Computed values

| compound | space group | theory | result |
|---|---|---|---|
| cesium strontium chloride (CsSrCl3) | No. 63 | r2SCAN+rVV10 | unit cell volume 664.0 Å³; number of formula units Z 4 |
| HgB2S4 | No. 2 | r2SCAN+rVV10 | unit cell volume 151.7 Å³; number of formula units Z 1; volume per atom 21.67 Å³ |
| dysprosium tin oxide (Dy4Sn3O12) | No. 2 | r2SCAN | unit cell volume (19 atoms) 248.3 Å³ |
| rock-salt SrS | - | PET-OMAD-S (machine-learned potential) | unit cell volume 212.7 Å³; number of formula units Z 4; volume per atom 26.59 Å³ |
| c-TiS2 | - | LDA | unit cell volume 854.9 Å³; number of formula units Z 16 |
| V6Ru16AsP6 | No. 225 | PBE | unit cell volume (116 atoms) 1582 Å³ |
| barium strontium lead sulfide (Ba3SrPb2S8) | No. 5 | r2SCAN+SOC | unit cell volume 847.9 Å³; number of formula units Z 2 |
| cesium silver telluride (CsAg5Te3) | No. 136 | r2SCAN0 | unit cell volume 1015 Å³; number of atoms in the cell 36; volume per atom 28.20 Å³ |
| magnesium copper manganese oxide (Mg14CuMnO16) | No. 123 | PBEsol | unit cell volume (32 atoms) 300.7 Å³ |
| cesium silver oxide (CsAgO2) | No. 15 | r2SCAN | unit cell volume (16 atoms) 393.1 Å³ |
| magnesium zinc oxide (MgZnO2) | No. 31 | SevenNet-0 (machine-learned potential) | unit cell volume 98.48 Å³; number of formula units Z 2 |
| yttrium tin sulfide (Y4SnS2) | No. 63 | r2SCAN | unit cell volume 701.4 Å³; number of atoms in the cell 28; volume per atom 25.05 Å³ |
| gallium ruthenium niobium oxide (GaRuNbO6) | No. 102 | r2SCAN | unit cell volume (Z = 2) 193.9 Å³ |
| Hg3SSeTe | No. 44 | PET-OMAD-S (machine-learned potential) | unit cell volume (Z = 2) 353.5 Å³ |
| Pd5Te4 | P21/c | r2SCAN+rVV10 | unit cell volume 389.3 Å³; number of atoms in the cell 18 |
| tetragonal spinel CuMn2O4 | - | r2SCAN | unit cell volume 287.0 Å³; number of atoms in the cell 28 |
| barium lead rhodium germanide (BaPbRhGe2) | No. 42 | PET-OMat-S (machine-learned potential) | unit cell volume (20 atoms) 490.6 Å³; volume per atom 24.53 Å³ |
| Ge3Te2O12 | No. 14 | HSE06 | unit cell volume 924.1 Å³; number of formula units Z 4; volume per atom 13.59 Å³ |
| intermetallic Mg4Pt2PdAg | No. 166 | EAM (force field) | unit cell volume (hexagonal axes, 24 atoms) 435.3 Å³; volume per atom 18.14 Å³ |
| Mg4LaGe3 | P4/mmm | r2SCAN | unit cell volume (Z = 1) 175.8 Å³ |
| intermetallic FeNi4Al | No. 12 | r2SCAN | unit cell volume 133.7 Å³; number of atoms in the cell 12; volume per atom 11.14 Å³ |
| sodium scandium tin fluoride (NaScSnF6) | No. 15 | r2SCAN | unit cell volume (Z = 4) 563.0 Å³ |
| cubic CsSnCl3 | - | MS2 | unit cell volume (5 atoms) 171.3 Å³ |
| lithium bismuth zirconium oxide (LiBiZr2O6) | No. 12 | PBEsol | unit cell volume (40 atoms) 563.8 Å³; volume per atom 14.09 Å³ |
| Zn4S3Se | No. 8 | SevenNet-0 (machine-learned potential) | unit cell volume 336.8 Å³; number of formula units Z 2 |
| Pt4PbAs4P2 | No. 9 | r2SCAN | unit cell volume (Z = 4) 823.7 Å³ |
| intermetallic Ti6Fe5Al | No. 71 | SevenNet-0 (machine-learned potential) | unit cell volume 321.3 Å³; number of atoms in the cell 24 |
| PdPt3As5P3 | No. 146 | r2SCAN | unit cell volume (hexagonal axes, 36 atoms) 618.8 Å³ |
| intermetallic V2MnOs | No. 225 | r2SCAN | unit cell volume (16 atoms) 216.2 Å³ |
| intermetallic PtZn3 | No. 194 | r2SCAN | unit cell volume (Z = 2) 111.9 Å³; volume per atom 13.99 Å³ |
| VWO5 | Amm2 | PET-OMat-S (machine-learned potential) | unit cell volume 185.9 Å³; number of atoms in the cell 14 |
| Pt3Mg | Pm-3m | HISS+SOC | unit cell volume (4 atoms) 59.36 Å³; volume per atom 14.84 Å³ |